Ba4PtSBr2 (P2/m) / r2SCAN+rVV10 / net magnetic moment per formula unit 1.63 μB